Calculated properties

formula, symmetry, functional, result
Al8In, "I4/mmm, No. 139", r2SCAN+SOC, cell volume 306.3 Å³; number of atoms in the cell 18
CuMg2Ni, "Fm-3m, No. 225", vdW-DF2, conventional cell volume 247.4 Å³; number of atoms in the cell 16; volume per atom 15.46 Å³